DFT results

When C$_{12}$H$_{12}$O$_{6}$P$_{2}$ in P2$_{1}$/c, no. 14 is calculated with r²SCAN+rVV10, the formation energy per atom is -0.59 eV/atom.

When YSn$_{3}$ on top of SiGe(100) is calculated with r²SCAN with HSE06 band edges (remark: this method failed its lab check), the Schottky barrier to the conduction band is 0.36 eV and the Schottky barrier to the valence band is 0.68 eV.

We ran DFT-r2SCAN on BaCu2Sn2 in C2/m and found that its maximum ρλ over the transport axes is 26.0 ×10⁻¹⁶ Ω m².

We ran DFT-r2SCAN on LaPd$_{4}$Sb$_{2}$ in P4$_{2}$/mnm, no. 136 and found that its magnitude of C$_{Q}$(Pd) is 29.6 MHz, its Pd NQR frequency ν$_{NQR}$ (highest line) is 8.11 MHz, its V$_{zz}$ at the Sb nucleus is -18.4 ×10²¹ V/m², its asymmetry parameter of the electric field gradient at Sb is 0.77, its magnitude of C$_{Q}$(Sb) is 242 MHz and its Sb NQR frequency ν$_{NQR}$ (highest line) is 66.4 MHz.